## orthorhombic Na2MgI2Br2 (Cmmm)
r²SCAN+rVV10 results
⟨q_Bader⟩(Na): 0.87 e
⟨q_Bader⟩(Mg): 1.69 e
⟨q_Bader⟩(I): -0.84 e
⟨q_Bader⟩(Br): -0.88 e

## triclinic RhGeF6 (P-1)
r²SCAN results
⟨q_Bader⟩(Rh): 1.38 e
⟨q_Bader⟩(Ge): 2.80 e
⟨q_Bader⟩(F): -0.70 e

## orthorhombic CsCdNpSe3 (Cmcm)
r²SCAN+rVV10 results
⟨q_Bader⟩(Cs): 0.81 e
⟨q_Bader⟩(Cd): 0.65 e
⟨q_Bader⟩(Np): 1.79 e
⟨q_Bader⟩(Se): -1.08 e

## tetragonal PdCuAg2 (P4/mmm)
r²SCAN results
⟨q_Bader⟩(Pd): -0.27 e
⟨q_Bader⟩(Cu): 0.20 e
⟨q_Bader⟩(Ag): 0.03 e

## AgAs (P212121)
r²SCAN results
⟨q_Bader⟩(Ag): 0.13 e
⟨q_Bader⟩(As): -0.13 e

## Ba2GaGe3 (Fmmm)
r²SCAN results
⟨q_Bader⟩(Ba): 1.20 e
⟨q_Bader⟩(Ga): -0.23 e
⟨q_Bader⟩(Ge): -0.72 e

## Ti3MnC2As2 (P3m1)
r²SCAN results
⟨q_Bader⟩(Ti): 1.60 e
⟨q_Bader⟩(Mn): 0.97 e
⟨q_Bader⟩(C): -1.84 e
⟨q_Bader⟩(As): -1.03 e

## monoclinic PaSnI6 (C2/m)
r²SCAN+rVV10 results
⟨q_Bader⟩(Pa): 2.08 e
⟨q_Bader⟩(Sn): 1.02 e
⟨q_Bader⟩(I): -0.52 e

## monoclinic AgPuO4 (C2/m)
r²SCAN+U results
⟨q_Bader⟩(Ag): 1.02 e
⟨q_Bader⟩(Pu): 2.71 e
⟨q_Bader⟩(O): -0.93 e

## monoclinic CsTlGeSeS2 (C2/m)
r²SCAN+rVV10 results
⟨q_Bader⟩(Cs): 0.82 e
⟨q_Bader⟩(Tl): 0.58 e
⟨q_Bader⟩(Ge): 1.30 e
⟨q_Bader⟩(Se): -0.82 e
⟨q_Bader⟩(S): -0.94 e

## monoclinic Ba2Ga2SiO7 (P2_1)
r²SCAN results
⟨q_Bader⟩(Ba): 1.63 e
⟨q_Bader⟩(Ga): 1.92 e
⟨q_Bader⟩(Si): 3.30 e
⟨q_Bader⟩(O): -1.49 e

## monoclinic Cs2ZrI4Cl2 (C2/m)
r²SCAN+rVV10 results
⟨q_Bader⟩(Cs): 0.84 e
⟨q_Bader⟩(Zr): 2.20 e
⟨q_Bader⟩(I): -0.62 e
⟨q_Bader⟩(Cl): -0.70 e

## monoclinic TlSeO3 (P2_1/c)
r²SCAN results
⟨q_Bader⟩(Tl): 1.28 e
⟨q_Bader⟩(Se): 2.06 e
⟨q_Bader⟩(O): -1.11 e

## tetragonal RbLi2NbS4 (I-42m)
r²SCAN+rVV10 results
⟨q_Bader⟩(Rb): 0.81 e
⟨q_Bader⟩(Li): 0.90 e
⟨q_Bader⟩(Nb): 1.98 e
⟨q_Bader⟩(S): -1.15 e

## hexagonal TmAgPb (P-62m)
r²SCAN results
⟨q_Bader⟩(Tm): 1.56 e
⟨q_Bader⟩(Ag): -0.45 e
⟨q_Bader⟩(Pb): -1.10 e

## tetragonal Ta4VSi3 (I4/mcm)
r²SCAN results
⟨q_Bader⟩(Ta): 0.78 e
⟨q_Bader⟩(V): 0.77 e
⟨q_Bader⟩(Si): -1.29 e

## triclinic C10H22N4O8 (P1)
r²SCAN+rVV10 results
⟨q_Bader⟩(C): 0.76 e
⟨q_Bader⟩(H): 0.35 e
⟨q_Bader⟩(O): -1.26 e
⟨q_Bader⟩(N): -1.29 e

## tetragonal PbHg2S2I2 (P4/mbm)
r²SCAN+rVV10 results
⟨q_Bader⟩(Pb): 1.13 e
⟨q_Bader⟩(Hg): 0.57 e
⟨q_Bader⟩(S): -0.63 e
⟨q_Bader⟩(I): -0.50 e

## monoclinic Ag6Au2Se3S (C2)
r²SCAN results
⟨q_Bader⟩(Ag): 0.36 e
⟨q_Bader⟩(Au): -0.07 e
⟨q_Bader⟩(Se): -0.47 e
⟨q_Bader⟩(S): -0.64 e

## triclinic Ni2MnV3(PO4)6 (P1)
r²SCAN+U results
⟨q_Bader⟩(Ni): 1.46 e
⟨q_Bader⟩(Mn): 1.99 e
⟨q_Bader⟩(V): 2.24 e
⟨q_Bader⟩(P): 3.90 e
⟨q_Bader⟩(O): -1.46 e

## trigonal HfNiAuAl (P-3m1)
r²SCAN results
⟨q_Bader⟩(Hf): 1.74 e
⟨q_Bader⟩(Ni): -1.47 e
⟨q_Bader⟩(Au): -1.92 e
⟨q_Bader⟩(Al): 1.65 e

## tetragonal CsTl(HF2)2 (I422)
r²SCAN results
⟨q_Bader⟩(Cs): 0.92 e
⟨q_Bader⟩(Tl): 0.89 e
⟨q_Bader⟩(H): 0.73 e
⟨q_Bader⟩(F): -0.82 e

## tetragonal KLi2VO4 (I-42m)
r²SCAN results
⟨q_Bader⟩(K): 0.83 e
⟨q_Bader⟩(Li): 0.91 e
⟨q_Bader⟩(V): 2.24 e
⟨q_Bader⟩(O): -1.22 e

## cubic Ho3Cu3Sb4 (I-43d)
r²SCAN results
⟨q_Bader⟩(Ho): 1.63 e
⟨q_Bader⟩(Cu): -0.49 e
⟨q_Bader⟩(Sb): -0.86 e